{"formula": "GaAs (Zn doping 10^16.5/cm³, O doping 10^15/cm³, growth temp. 800°C, anion share 0.05)", "xc": "VASP (PBEsol)", "log10 of the holes per cm³": 17.18, "log10 of the compensating charge per cm³": 14.85, "supersaturation [eV]": 0.519}
{"formula": "AlOBr", "sg": "Pmmn", "xc": "r²SCAN", "volume [Å³ per atom]": 17.0}
{"formula": "CsGaOSe", "sg": "Pmm2", "case": "under 2 GPa pressure", "xc": "GGA-PBE", "calculated band gap [eV]": 0.00}
{"formula": "ScNbSb", "sg": "I4/mmm", "xc": "r²SCAN", "energy of formation [eV per atom]": -0.71}
{"formula": "hcp Y", "sg": "P6_3/mmc", "case": "under 2 GPa pressure", "xc": "GGA-PBEsol", "remark": "without LO-TO splitting", "top optical phonon [cm⁻¹]": 158}
{"formula": "Cu3Mg4ZrO12", "sg": "Im-3", "xc": "r²SCAN", "remark": "the magnetic order is undecided", "largest atomic moment [μB]": 0.26, "magnetisation [T]": 0.18, "lead of parallel spins over the best other order [meV per magnetic atom]": 3}
{"formula": "Zn3S2Se", "sg": "Cm", "case": "neutral Zn vacancy (site 1 of 6), 36-atom cell, from the pure elements", "xc": "PET-OMat-S (machine-learned potential)", "defect formation energy [eV]": 3.47}
{"formula": "Y2HgZn3", "sg": "P6/mmm", "case": "wavelength: 633, thickness: 10", "xc": "r2SCAN+rVV10, for the best-conducting or the mean polarisation", "energy of the lowest plasmon for the best-conducting or the mean polarisation [eV]": 13.60}
{"formula": "Bi25O24Cl27", "sg": "P1", "xc": "r2SCAN+rVV10", "energy of formation [eV per atom]": -1.47}
{"formula": "Ca2GeI6", "sg": "R-3", "xc": "the Bethe-Salpeter equation (on r2SCAN's bands)", "binding energy of the lowest singlet exciton by the Bethe-Salpeter equation [eV]": 0.742, "height of the first bright exciton above the lowest singlet [meV]": 0.000, "total oscillator strength of the first bright exciton [per nm³]": 5.40, "best-polarised oscillator strength of the first bright exciton [per nm³]": 8.1, "height of the lowest singlet exciton above the lowest triplet [meV]": 662.7}
{"formula": "PdRhSe2I2", "sg": "C2/m", "xc": "r2SCAN+rVV10", "net moment [μB per atom]": 0.00}
{"formula": "MgCdZn4O6", "sg": "R3", "case": "neutral Cu in an interstitial position, supercell size: 24 atoms, reference: pure elements", "xc": "GGA-PBE", "remark": "doubtful: it includes the strain energy of another functional's geometry", "defect formation energy [eV]": 4.17}
{"formula": "B2 IrAl", "sg": "Pm-3m", "case": "-1% biaxial strain parallel to (001)", "xc": "optB86b-vdW", "density of states within about 0.2 eV of the Fermi level [states/eV per atom]": 0.291, "Drude plasma energy (mean over directions) [eV]": 4.440, "Drude plasma energy (in the basal plane) [eV]": 4.249, "Drude plasma energy (along c) [eV]": 4.798, "resistivity times mean free path, ρλ (mean over directions) [10⁻¹⁶ Ω m²]": 19.13, "resistivity times mean free path, ρλ (in the basal plane) [10⁻¹⁶ Ω m²]": 25.23}
{"formula": "NiPtZn2", "sg": "I4/mmm", "xc": "r²SCAN", "volume [Å³ per atom]": 13.0}
{"formula": "In2AlN3", "sg": "P-3m1", "xc": "LDA", "remark": "doubtful: it includes the strain energy of another functional's geometry", "energy of formation [eV per atom]": -0.61}
{"formula": "Mg(OH)2·H2O", "sg": "P2_1", "xc": "r2SCAN+rVV10", "volume [Å³ per atom]": 7.1}
{"formula": "BaAgTeF", "sg": "P4/nmm", "xc": "HSE", "volume [Å³ per atom]": 25.2}
{"formula": "Sc5Mo4Ru6", "sg": "I4/mmm", "case": "wavelength: 633, thickness: 10", "xc": "GGA-PBEsol", "mean absorption of a small sphere in water from 400 to 700 nm [μm² per μm³]": 11.5, "mean absorption of a small sphere in water from 700 to 1350 nm [μm² per μm³]": 4.2, "mean ε2 of the transitions between bands from 800 to 2500 nm": 47.9}
{"formula": "TiNF", "sg": "P21/c", "xc": "DD-r2SCANH", "excess of the least direct gap over the band gap by DD-r2SCANH [eV]": 0.46}
{"formula": "YTiNbO6", "sg": "P2_1/c", "xc": "r²SCAN", "net moment [μB per atom]": 0.00}
{"formula": "B2NAs", "sg": "P-4m2", "xc": "GGA-PBEsol", "lowest optical phonon at the zone centre (negative if imaginary) [cm⁻¹]": 305.9}
{"formula": "Sr2ScVO6", "sg": "C2/m", "xc": "PBEsol, of the electrons alone, at long wavelengths", "refractive index": 2.546, "birefringence": 0.001}
{"formula": "wurtzite ZnO", "sg": "P6_3mc", "case": "+1.6% biaxial strain parallel to (0001)", "xc": "GGA-PBEsol", "calculated band gap [eV]": 0.70, "measured": "unstrained ZnO (hexagonal, P63mc): band gap = 3.3 eV"}
{"formula": "K3Ag3As2", "sg": "R-3m", "xc": "HSE", "calculated band gap [eV]": 1.64}
{"formula": "zinc-blende InP", "case": "-0.75% biaxial strain parallel to (111)", "xc": "PBEsol+D3(BJ)", "energy relative to the unstrained cell [meV/atom]": 1.337, "mean in-plane stress, positive in tension [GPa]": -1.115}
{"formula": "CsCaBi", "sg": "Pnma", "xc": "HSE", "calculated band gap [eV]": 1.62}
{"formula": "W2Ag", "sg": "P-3m1", "xc": "PET-OMat-S (machine-learned potential)", "lowest optical phonon at the zone centre (negative if imaginary) [cm⁻¹]": 66.13}
{"formula": "Heusler Ni2TiGa", "xc": "GGA-PBE", "density [g/cm³]": 7.62, "energy above competing phases [meV/atom]": -36, "cohesive energy [eV/atom]": 4.90, "states at Fermi level [per eV per atom]": 0.91}
{"formula": "zinc-blende GaSb", "sg": "F-43m", "xc": "r2SCAN+rVV10", "density [g/cm³]": 5.59, "energy above competing phases [meV/atom]": -206, "cohesive energy [eV/atom]": 3.12, "measured": "density = 5610 kg/m³, or 5.61 g/cm³ (zincblende, 298 K), cohesive energy = 2.96 eV per atom (heats of formation)"}
{"formula": "HfTaSe4", "sg": "C2/m", "case": "freestanding sheet, 2 layers thick", "xc": "PBE+D3(BJ)", "cleavage energy [J/m²]": 0.55}
{"formula": "HfTiC", "sg": "R3m", "xc": "r2SCAN+D3(BJ)", "density of states within about 0.2 eV of the Fermi level [states/eV per atom]": 0.595, "mean Fermi velocity [10⁵ m/s]": 3.311}
{"formula": "Na3Mn2Si2O8", "sg": "P1", "xc": "GGA-PBE", "energy of formation [eV per atom]": -2.08}